Calculated properties

When orthorhombic ZrSnO4 (Cmmm, no. 65) is calculated with PBEsol, the unit cell volume is 150.3 Å³ and the number of atoms in the cell is 12.

We ran HSE06 on trigonal InAl5P6 (P3m1, no. 156) and found that its unit cell volume is 255.3 Å³ and its number of formula units Z is 1.

We ran r2SCAN on hexagonal YPd2Al3 (P6/mmm, no. 191) and found that its unit cell volume is 104.7 Å³ and its number of atoms in the cell is 6.

We ran r2SCAN+rVV10 on monoclinic KPaOF4 (C2/m, no. 12) and found that its unit cell volume (28 atoms) is 467.6 Å³.

We ran MACE-MPA-0 (machine-learned potential) on trigonal zinc monosulfide (ZnS) (P3m1, no. 156) and found that its unit cell volume is 566.2 Å³ and its number of formula units Z is 14.

We ran LDA on orthorhombic YSc2In2N5 (Imm2, no. 44) and found that its unit cell volume is 241.3 Å³ and its number of formula units Z is 2.

When cubic BaSrZrTiO6 (F-43m, no. 216) is calculated with PBEsol, the unit cell volume (40 atoms) is 529.0 Å³.

When trigonal LaSrZn2Sn2 (P-3m1, no. 164) is calculated with PET-OMat-S (machine-learned potential), the unit cell volume is 166.8 Å³ and the number of formula units Z is 1.

We ran r2SCAN+rVV10 on K2LiEuI6 (Fm-3m) and found that its unit cell volume is 1673 Å³, its number of atoms in the cell is 40 and its volume per atom is 41.83 Å³.

When monoclinic OsSbSe (P21/c, no. 14) is calculated with r2SCAN, the unit cell volume (Z = 4) is 241.9 Å³.

We ran r2SCAN on triclinic MgCdAg2Sc2Te6 (P1, no. 1) and found that its unit cell volume is 411.2 Å³ and its number of formula units Z is 1.

When Ba2H3I (P-3m1) is calculated with PBEsol, the unit cell volume (Z = 1) is 134.5 Å³.

We ran r2SCAN+rVV10 on tetragonal vanadium(III) nitride (VN) (I41md, no. 109) and found that its unit cell volume is 67.45 Å³ and its number of atoms in the cell is 8.

When rhombohedral CrTaC2 (R-3m, no. 166) is calculated with PBEsol, the unit cell volume (hexagonal axes, 12 atoms) is 117.0 Å³.

We ran r2SCAN on Ba5Zn2Sn (I4/mcm) and found that its unit cell volume is 1333 Å³ and its number of atoms in the cell is 32.

When AgPN2 (I-42d) is calculated with PBEsol, the unit cell volume (16 atoms) is 174.5 Å³.

When Sr2BiTaO6 (P4/mmm) is calculated with PBE, the unit cell volume (10 atoms) is 156.6 Å³.

We ran r2SCAN on cubic potassium hexafluoroniobate(V) (KNbF6) (Fm-3m, no. 225) and found that its unit cell volume is 745.5 Å³ and its number of atoms in the cell is 32.

When hexagonal pentavanadium trisilicide (V5Si3) (P63/mcm, no. 193) is calculated with PBE (remark: doubtful), the unit cell volume is 213.3 Å³ and the number of atoms in the cell is 16.

When monoclinic LiOH·H2O (C2/m, no. 12) is calculated with rev-vdW-DF2, the unit cell volume is 183.1 Å³ and the number of formula units Z is 4.

We ran r2SCAN on monoclinic La8O8NS2F (P2/m, no. 10) and found that its unit cell volume (Z = 1) is 366.8 Å³ and its volume per atom is 18.34 Å³.

When monoclinic HgIn2Te2Se2 (P2, no. 3) is calculated with PET-OMAD-S (machine-learned potential), the unit cell volume is 221.2 Å³, the number of formula units Z is 1 and the volume per atom is 31.60 Å³.

When CdGaSbTe (R3m) is calculated with r2SCAN, the unit cell volume (hexagonal axes) is 382.2 Å³, the number of atoms in the cell is 12 and the volume per atom is 31.85 Å³.

We ran LDA on BaPt3Cu2 (P6/mmm) and found that its unit cell volume is 103.4 Å³ and its number of atoms in the cell is 6.

We ran MACE-MPA-0+D3(BJ) (machine-learned potential) on hexagonal B4N3As (P-6m2, no. 187) and found that its unit cell volume (8 atoms) is 95.84 Å³.

We ran r2SCAN on cubic Rb2Ge2O3 (I213, no. 199) and found that its unit cell volume is 568.7 Å³, its number of atoms in the cell is 28 and its volume per atom is 20.31 Å³.

When CdAlBiTe (Pmn21) is calculated with r2SCAN, the unit cell volume (8 atoms) is 267.8 Å³.

We ran r2SCAN+U+rVV10 on Rb3V2Cl9 (P63/mmc) and found that its unit cell volume (28 atoms) is 734.7 Å³ and its volume per atom is 26.24 Å³.

When monoclinic Na4Zr2TiO4(CO3)4 (C2/c, no. 15) is calculated with r2SCAN, the unit cell volume (108 atoms) is 1201 Å³ and the volume per atom is 11.12 Å³.

When hexagonal FeMg6Ge2 (P-62m, no. 189) is calculated with optPBE-vdW, the unit cell volume is 170.6 Å³ and the number of formula units Z is 1.

We ran PET-OMAD-S (machine-learned potential) on monoclinic Sn4PbGe3Se2Te6 (Pm, no. 6) and found that its unit cell volume is 452.8 Å³, its number of atoms in the cell is 16 and its volume per atom is 28.30 Å³.

When Na3As-type trirubidium antimonide is calculated with PBEsol, the unit cell volume is 381.2 Å³ and the number of formula units Z is 2.